Simulation summary

When δ-WN (P-6m2) (-1% biaxial strain in the (10-10) plane) is calculated with r²SCAN, the lattice constant c is 2.865 Å, the density is 16.35 g/cm³, the mean distance to the nearest neighbour is 2.176 Å, the shortest distance from W to its first shell of neighbours is 2.176 Å, the longest distance from W to its first shell of neighbours is 2.187 Å and the strain normal to the (10-10) plane is 0.696 %. In experiments on unstrained WN (hexagonal, P-6m2), the density is 15940 kg/m³, or 15.94 g/cm³. In experiments on unstrained WN (simple hexagonal, P-6m2), a = 2.893, c = 2.826 Å (298 K).
We ran GGA-PBEsol on Ni3Pt4Zn (I4/mmm) and found that its current weighted mean free path at 300 K is 14 nm and its currents spin polarisation towards the majority is 55 %.
When IrZr<sub>3</sub>Sc<sub>3</sub>Te<sub>2</sub> (No. 189) is calculated with r²SCAN, the reflectance (450 nm) is 41 %, the reflectance (550 nm) is 51 %, the reflectance (633 nm) is 53 % and the reflectance (650 nm) is 54 %.
We ran SevenNet-l3i5 (machine-learned potential) on Ga<sub>2</sub>ZnIr<sub>4</sub>Fe (No. 123) (remark: doubtful: it relaxed to a cell whose proportions differ from the given one's by over 8%) and found that its volume is 14.0 Å³ per atom.
When NbLi<sub>7</sub>O<sub>6</sub> (No. 146) is calculated with r²SCAN, the hole mass (in the ab plane) is 5.8 m_e and the hole mass (along c) is 1.0 m_e.
When Ru<sub>4</sub>NbZr<sub>3</sub> (No. 47) is calculated with r²SCAN, the shear modulus is 79.8 GPa, the Young's modulus is 212 GPa, the Poisson ratio is 0.33, the density is 9.48 g/cm³, the hydrostatic bulk modulus is 205 GPa and the universal anisotropy index is 0.15.
When AlTaSe4 (P2/m) is calculated with optB88-vdW (remark: doubtful: it includes the strain energy of another functional's geometry), the energy of formation is -0.78 eV per atom.
We ran r²SCAN on an AuIn<sub>2</sub> contact to 4H-SiC(0001) and found that its interface energy is 1.99 J/m².
We ran PBEsol+DMFT on a neutral Ti-on-Al antisite (next to 10 Al and 2 Ti) in TiAl7 (Fm-3m) (32-atom cell) and found that its largest lasting moment of a d shell in the paramagnet is 0.189 μB and its largest instantaneous moment of a d shell is 1.693 μB.
When WV<sub>2</sub>B<sub>6</sub> (No. 191) is calculated with r²SCAN, the states at the Fermi level per eV per atom of its element (V 3d) is 1.12, the states at the Fermi level per eV per atom of its element (W 5d) is 0.57 and the states at the Fermi level per eV per atom of its element (B 2p) is 0.092.
We ran r2SCAN with HSE06 band edges on O-site F in monoclinic NbAlO<sub>4</sub> (site 4i at 0.37 0 0.81) (remark: further charges may be stable) and found that its unpaired electrons (charge +1) is 0.00 and its unpaired electrons (charge 0) is 1.
We ran r²SCAN on Ga<sub>2</sub>ZnY<sub>6</sub> (No. 71) and found that its states at the Fermi level per eV per atom of its element (Y 4d) is 0.62, its states at the Fermi level per eV per atom of its element (Zn 3d) is 0.017, its states at the Fermi level per eV per atom of its element (Ga 4s) is 0.013 and its states at the Fermi level per eV per atom of its element (Ga 4p) is 0.30.
When ErHo<sub>2</sub>Rb<sub>3</sub>O<sub>6</sub> (No. 12) is calculated with r²SCAN, the energy of formation is -3.00 eV per atom.
When HfO<sub>2</sub> with a crystalline MoYN<sub>2</sub> metal gate, with 2 O/nm² at the interface is calculated with r²SCAN (remark: a learned potential made the glass; this method failed its lab check), the effective work function is 3.883 eV.
We ran r²SCAN on Bi<sub>2</sub>Si<sub>3</sub>O<sub>9</sub> (No. 176) (+1.2% uniaxial strain along [1-100]) and found that its mean electron mass is 0.87 electron masses.
When CuS<sub>3</sub>O<sub>9</sub> (No. 9) is calculated with r²SCAN, the vibrational free energy (50 K) is 90 meV/atom, the vibrational free energy (100 K) is 88 meV/atom, the vibrational free energy (200 K) is 76 meV/atom, the vibrational free energy (298 K) is 58 meV/atom, the vibrational free energy (600 K) is -29 meV/atom and the vibrational free energy (1000 K) is -195 meV/atom.